Within r²SCAN+rVV10 with HSE06 band edges, Mg_W in 2H-WSe2 (in the growth that favours it most) (remark: further charges may be stable) is found to have a formation energy ΔEf with the Fermi level at the center of the bandgap of 3.12 eV. O_i in LaSb3O9 in Cmcm (in the growth that favours it most) was studied in r²SCAN with HSE06 band edges, where its formation energy ΔEf with the Fermi level at the center of the bandgap equals 2.94 eV.